Computed values

r2SCAN gives intermetallic Mg<sub>3</sub>Co<sub>2</sub>Ga<sub>7</sub> (C2/c, #15) an elastic tensor component C<sub>11</sub> of 154 GPa, an elastic tensor component C<sub>12</sub> of 49.2 GPa, an elastic tensor component C<sub>13</sub> of 48.9 GPa, an elastic tensor component C<sub>22</sub> of 132 GPa, an elastic tensor component C<sub>23</sub> of 53.9 GPa and an elastic tensor component C<sub>33</sub> of 172 GPa.

r2SCAN predicts that intermetallic La<sub>3</sub>Ni<sub>2</sub>Ga<sub>2</sub> (Pbcm, #57) has an elastic tensor component C<sub>11</sub> of 96.1 GPa, an elastic tensor component C<sub>12</sub> of 47.1 GPa, an elastic tensor component C<sub>13</sub> of 55.1 GPa, an elastic tensor component C<sub>22</sub> of 104 GPa, an elastic tensor component C<sub>23</sub> of 43.3 GPa and an elastic tensor component C<sub>33</sub> of 99.4 GPa.

r2SCAN predicts that Y2PtGeSi (C2/m) has an elastic tensor component C<sub>11</sub> of 192 GPa, an elastic tensor component C<sub>12</sub> of 80.2 GPa, an elastic tensor component C<sub>13</sub> of 64.8 GPa, an elastic tensor component C<sub>22</sub> of 197 GPa, an elastic tensor component C<sub>23</sub> of 55.3 GPa and an elastic tensor component C<sub>33</sub> of 163 GPa.

r2SCAN+rVV10 gives the barium gold zinc arsenide Ba<sub>3</sub>Au<sub>2</sub>Zn<sub>2</sub>As<sub>4</sub> (P-3m1, #164) an elastic tensor component C<sub>11</sub> of 118 GPa, an elastic tensor component C<sub>12</sub> of 43.6 GPa, an elastic tensor component C<sub>13</sub> of 32.3 GPa, an elastic tensor component C<sub>33</sub> of 95.5 GPa, an elastic tensor component C<sub>44</sub> of 30.8 GPa and an elastic tensor component C<sub>14</sub> of -4.0 GPa.

r2SCAN gives intermetallic Ti<sub>2</sub>Nb<sub>6</sub>Mo (P-1, #2) an elastic tensor component C<sub>11</sub> of 217 GPa, an elastic tensor component C<sub>12</sub> of 143 GPa, an elastic tensor component C<sub>13</sub> of 134 GPa, an elastic tensor component C<sub>22</sub> of 235 GPa, an elastic tensor component C<sub>23</sub> of 131 GPa and an elastic tensor component C<sub>33</sub> of 222 GPa.

r2SCAN predicts that intermetallic Sc<sub>4</sub>CuAl (Cm, #8) has an elastic tensor component C<sub>44</sub> of 40.1 GPa, an elastic tensor component C<sub>55</sub> of 50.0 GPa, an elastic tensor component C<sub>66</sub> of 43.2 GPa, an elastic tensor component C<sub>15</sub> of -2.2 GPa, an elastic tensor component C<sub>25</sub> of -0.1 GPa and an elastic tensor component C<sub>35</sub> of 7.6 GPa.

r2SCAN gives the strontium calcium silicide SrCaSi (Pnma, #62) an elastic tensor component C<sub>44</sub> of 28.3 GPa, an elastic tensor component C<sub>55</sub> of 23.2 GPa and an elastic tensor component C<sub>66</sub> of 31.7 GPa.

r2SCAN gives the strontium tantalum oxide Sr<sub>2</sub>Ta<sub>5</sub>O<sub>9</sub> (P4/mmm, #123) an elastic tensor component C<sub>11</sub> of 469 GPa, an elastic tensor component C<sub>12</sub> of 98.6 GPa, an elastic tensor component C<sub>13</sub> of 105 GPa, an elastic tensor component C<sub>33</sub> of 368 GPa, an elastic tensor component C<sub>44</sub> of 89.7 GPa and an elastic tensor component C<sub>66</sub> of 114 GPa.

r2SCAN+rVV10 gives Mn2TiTe6 (C2/m) an elastic tensor component C<sub>44</sub> of 14.7 GPa, an elastic tensor component C<sub>55</sub> of 14.9 GPa, an elastic tensor component C<sub>66</sub> of 13.2 GPa, an elastic tensor component C<sub>15</sub> of 7.0 GPa, an elastic tensor component C<sub>25</sub> of -1.2 GPa and an elastic tensor component C<sub>35</sub> of 8.8 GPa.

r2SCAN predicts that tetragonal CrB (I41/amd) has an elastic tensor component C<sub>11</sub> of 524 GPa, an elastic tensor component C<sub>12</sub> of 126 GPa, an elastic tensor component C<sub>13</sub> of 128 GPa, an elastic tensor component C<sub>33</sub> of 648 GPa, an elastic tensor component C<sub>44</sub> of 245 GPa and an elastic tensor component C<sub>66</sub> of 298 GPa.

r2SCAN gives CaMgInGa (F-43m) an elastic tensor component C<sub>11</sub> of 62.3 GPa, an elastic tensor component C<sub>12</sub> of 33.6 GPa and an elastic tensor component C<sub>44</sub> of 12.1 GPa.

r2SCAN gives TiV2Ga3 (Cmmm) an elastic tensor component C<sub>11</sub> of 170 GPa, an elastic tensor component C<sub>12</sub> of 91.5 GPa, an elastic tensor component C<sub>13</sub> of 82.9 GPa, an elastic tensor component C<sub>22</sub> of 177 GPa, an elastic tensor component C<sub>23</sub> of 93.2 GPa and an elastic tensor component C<sub>33</sub> of 217 GPa.

r2SCAN predicts that the barium platinum zinc silicide Ba<sub>2</sub>Pt<sub>6</sub>ZnSi (R-3m, #166) has an elastic tensor component C<sub>11</sub> of 170 GPa, an elastic tensor component C<sub>12</sub> of 97.3 GPa, an elastic tensor component C<sub>13</sub> of 77.4 GPa, an elastic tensor component C<sub>33</sub> of 147 GPa, an elastic tensor component C<sub>44</sub> of 21.2 GPa and an elastic tensor component C<sub>14</sub> of -8.3 GPa.

r2SCAN predicts that intermetallic Ta<sub>2</sub>Cr<sub>3</sub>Cu (P6<sub>3</sub>/mmc, #194) has an elastic tensor component C<sub>11</sub> of 272 GPa, an elastic tensor component C<sub>12</sub> of 135 GPa, an elastic tensor component C<sub>13</sub> of 135 GPa, an elastic tensor component C<sub>33</sub> of 408 GPa and an elastic tensor component C<sub>44</sub> of 83.4 GPa.

r2SCAN predicts that the hafnium palladium telluride Hf<sub>2</sub>Pd<sub>9</sub>Te (P4/mmm, #123) has an elastic tensor component C<sub>11</sub> of 234 GPa, an elastic tensor component C<sub>12</sub> of 142 GPa, an elastic tensor component C<sub>13</sub> of 120 GPa, an elastic tensor component C<sub>33</sub> of 216 GPa, an elastic tensor component C<sub>44</sub> of 39.0 GPa and an elastic tensor component C<sub>66</sub> of 92.0 GPa.

r2SCAN+U gives the lanthanum cobalt chromium oxide La<sub>4</sub>Co<sub>3</sub>CrO<sub>12</sub> (P-1, #2) an elastic tensor component C<sub>45</sub> of 1.4 GPa, an elastic tensor component C<sub>46</sub> of 0.6 GPa and an elastic tensor component C<sub>56</sub> of 0.7 GPa.

r2SCAN gives intermetallic AgZn<sub>2</sub>Al (R3m, #160) an elastic tensor component C<sub>11</sub> of 116 GPa, an elastic tensor component C<sub>12</sub> of 94.5 GPa, an elastic tensor component C<sub>13</sub> of 59.2 GPa, an elastic tensor component C<sub>33</sub> of 200 GPa, an elastic tensor component C<sub>44</sub> of 33.2 GPa and an elastic tensor component C<sub>14</sub> of -3.6 GPa.

r2SCAN+rVV10 gives PtSeO<sub>3</sub> (P2<sub>1</sub>/m, #11) an elastic tensor component C<sub>11</sub> of 68.0 GPa, an elastic tensor component C<sub>12</sub> of 32.5 GPa, an elastic tensor component C<sub>13</sub> of 30.5 GPa, an elastic tensor component C<sub>22</sub> of 116 GPa, an elastic tensor component C<sub>23</sub> of 38.8 GPa and an elastic tensor component C<sub>33</sub> of 35.2 GPa.

r2SCAN gives the titanium selenide Ti<sub>2</sub>Se (C2/m, #12) an elastic tensor component C<sub>44</sub> of 63.0 GPa, an elastic tensor component C<sub>55</sub> of 34.3 GPa, an elastic tensor component C<sub>66</sub> of 57.2 GPa, an elastic tensor component C<sub>15</sub> of -7.1 GPa, an elastic tensor component C<sub>25</sub> of 0.9 GPa and an elastic tensor component C<sub>35</sub> of -5.1 GPa.

r2SCAN+rVV10 predicts that C20H10Cl2N2O2 (P-1) has an elastic tensor component C<sub>44</sub> of 13.0 GPa, an elastic tensor component C<sub>55</sub> of 7.0 GPa, an elastic tensor component C<sub>66</sub> of 18.3 GPa, an elastic tensor component C<sub>14</sub> of 0.3 GPa, an elastic tensor component C<sub>15</sub> of -0.6 GPa and an elastic tensor component C<sub>16</sub> of -4.5 GPa.

r2SCAN gives monoclinic FeGe an elastic tensor component C<sub>11</sub> of 184 GPa, an elastic tensor component C<sub>12</sub> of 57.8 GPa, an elastic tensor component C<sub>13</sub> of 63.1 GPa, an elastic tensor component C<sub>22</sub> of 210 GPa, an elastic tensor component C<sub>23</sub> of 53.2 GPa and an elastic tensor component C<sub>33</sub> of 251 GPa.

r2SCAN+U predicts that the calcium titanium oxide CaTi<sub>4</sub>O<sub>8</sub> (P-1, #2) has an elastic tensor component C<sub>44</sub> of 23.9 GPa, an elastic tensor component C<sub>55</sub> of 25.7 GPa, an elastic tensor component C<sub>66</sub> of 92.8 GPa, an elastic tensor component C<sub>14</sub> of -9.2 GPa, an elastic tensor component C<sub>15</sub> of -1.3 GPa and an elastic tensor component C<sub>16</sub> of 13.5 GPa.

r2SCAN predicts that NaBN<sub>2</sub>H<sub>6</sub> (P2<sub>1</sub>/c, #14) has an elastic tensor component C<sub>11</sub> of 18.9 GPa, an elastic tensor component C<sub>12</sub> of 11.4 GPa, an elastic tensor component C<sub>13</sub> of 13.8 GPa, an elastic tensor component C<sub>22</sub> of 29.0 GPa, an elastic tensor component C<sub>23</sub> of 14.9 GPa and an elastic tensor component C<sub>33</sub> of 36.7 GPa.

r2SCAN predicts that intermetallic Ca<sub>2</sub>MgRh<sub>2</sub>In<sub>3</sub> (Cm, #8) has an elastic tensor component C<sub>46</sub> of 2.3 GPa.